Task: estimate the GGA-PBEsol result for SiGeO4 [P1].
Answer: unit cell volume 190.0 Å³ and number of atoms in the cell 12

Q: What does r²SCAN give for Ba6In4AsP7 [P1]?
A: The unit cell volume is 552.2 Å³ and the number of formula units Z is 1.

Task: estimate the DFT-LDA result for rock-salt AlP [Fm-3m].
Answer: unit cell volume 125.4 Å³ and number of atoms in the cell 8

Q: What does r²SCAN+rVV10 give for Mg3SbAs [Cmmm]?
A: The unit cell volume is 513.6 Å³ and the number of atoms in the cell is 20.

Q: What does optB88-vdW give for Nb2S3Se [P3m1]?
A: The unit cell volume is 124.7 Å³ and the number of formula units Z is 1.

Task: estimate the PET-OMat-S (machine-learned potential) result for hexagonal Na3Bi [P63/mmc].
Answer: unit cell volume 255.3 Å³ and number of atoms in the cell 8

Q: What does r²SCAN give for rock-salt PbSe?
A: The unit cell volume (8 atoms) is 236.2 Å³.

Q: What does rev-vdW-DF2 give for alpha-PbO [P4/nmm]?
A: The unit cell volume is 81.94 Å³ and the number of formula units Z is 2.

Task: estimate the TM result for Cu3TaS4 [P-43m].
Answer: unit cell volume 147.1 Å³ and number of formula units Z 1

Q: What does GGA-PBEsol give for CrVZrN3 [P3m1]?
A: The unit cell volume is 57.30 Å³ and the number of atoms in the cell is 6.

Q: What does r²SCAN give for Au4InGa2 [R-3m]?
A: The unit cell volume (hexagonal axes, Z = 3) is 429.0 Å³.

Q: What does rev-vdW-DF2 give for BAs [P63/mmc]?
A: The unit cell volume is 72.84 Å³ and the number of formula units Z is 2.

Q: What does r²SCAN give for Sr3CaZn2 [P4/mmm]?
A: The unit cell volume (6 atoms) is 214.3 Å³.

Task: estimate the r²SCAN+rVV10 result for C19H12O2S [P-1].
Answer: unit cell volume (Z = 2) 653.5 Å³

Task: estimate the GGA-PBE result for PbFCl-type PrOCl [P4/nmm].
Answer: unit cell volume (6 atoms) 113.0 Å³ and volume per atom 18.83 Å³

Q: What does MACE-MPA-0 (machine-learned potential) give for FePtAl [P63/mmc]?
A: The unit cell volume (Z = 2) is 84.57 Å³.

Task: estimate the vdW-DF2 result for hcp Ni [P63/mmc].
Answer: unit cell volume (2 atoms) 23.62 Å³ and volume per atom 11.81 Å³

Q: What does HSE give for Li2CaSbH [P4/mmm]?
A: The unit cell volume is 91.20 Å³ and the number of atoms in the cell is 5.

Q: What does PET-OMAD-S+D3(BJ) (machine-learned potential) give for KInBr3 [R3]?
A: The unit cell volume (hexagonal axes) is 995.7 Å³ and the number of formula units Z is 6.

Q: What does EAM (force field) give for TiCoNi4Al4 [Cm]?
A: The unit cell volume is 270.7 Å³ and the number of formula units Z is 2.

Q: What does PET-MAD-S 1.6 (machine-learned potential) give for Ta2WMo2 [C2/m]?
A: The unit cell volume (Z = 2) is 165.9 Å³.

Task: estimate the r²SCAN result for MgNi2Si [P63/mmc].
Answer: unit cell volume (8 atoms) 105.3 Å³

Q: What does GGA-PBEsol give for Na3InP2 [Ibam]?
A: The unit cell volume (24 atoms) is 585.8 Å³.

Task: estimate the GGA-PBE result for Li2ScIn [Fm-3m].
Answer: unit cell volume (16 atoms) 291.2 Å³ and volume per atom 18.20 Å³

Task: estimate the r²SCAN+rVV10 result for NbSnS4 [P-3m1].
Answer: unit cell volume (6 atoms) 127.5 Å³

Q: What does r²SCAN give for CuZn2WO6 [P1]?
A: The unit cell volume is 110.0 Å³, the number of formula units Z is 1 and the volume per atom is 11.00 Å³.

Task: estimate the PET-OMat-S (machine-learned potential) result for Cu5AuSn2 [Amm2].
Answer: unit cell volume (Z = 2) 247.8 Å³

Q: What does HSE give for Li3Lu3Te2O12 [R3]?
A: The unit cell volume (hexagonal axes) is 743.4 Å³, the number of atoms in the cell is 60 and the volume per atom is 12.39 Å³.

Q: What does SevenNet-l3i5 (machine-learned potential) give for BiInSb2Te6 [Imm2]?
A: The unit cell volume is 668.0 Å³, the number of formula units Z is 2 and the volume per atom is 33.40 Å³.

Task: estimate the r²SCAN result for CoPd3Si8 [Pmmm].
Answer: unit cell volume (Z = 1) 179.1 Å³

Task: estimate the GGA-PBEsol result for CaMg2Te3 [P-3m1].
Answer: unit cell volume (6 atoms) 164.8 Å³

Task: estimate the GGA-PBEsol result for CsH2SI [Pmma].
Answer: unit cell volume (Z = 2) 327.5 Å³ and volume per atom 32.75 Å³